Formula, Symmetry, Case, Theory, Adsorption energy of COOH by RPBE [eV], Adsorption energy of HCOO by RPBE [eV], Adsorption energy of COOH less that of HCOO by RPBE [eV]
CoTeSe(010), "Pca21, orthorhombic", slab: large, RPBE, -0.08, -0.20, 0.12